Calculated properties

* benitoite-type TlGe3TaO9: r2SCAN calculated direct gap Eg^dir 4.44 eV, calculated Eg (with SOC) 4.32 eV
* FeSbS (space group P21/c): HSE06 calculated direct gap Eg^dir 1.66 eV
* RbNpAs2O8 (space group R-3): r2SCAN calculated direct gap Eg^dir 1.23 eV
* Be2Al2CSe2S (space group Pmm2): HSE06 calculated direct gap Eg^dir 2.81 eV
* pyrochlore Ti2La2O7: HSE06 calculated direct gap Eg^dir 4.47 eV, crystallographic density Dx 5.75 g/cm³, formation energy with respect to competing phases 60 meV atom⁻¹ [experiment: Ti2La2O7 (P21): optical gap 4.0 eV, density 5.6 g/cm³]
* GaCaBaF7 (space group P2/c): HSE06 calculated direct gap Eg^dir 8.53 eV, calculated Eg (with SOC) 8.53 eV
* Mg3B2N4 (space group Ibam): r2SCAN calculated direct gap Eg^dir 3.06 eV
* PbVO5SeF (space group Pbca): r²SCAN+rVV10 calculated direct gap Eg^dir 2.91 eV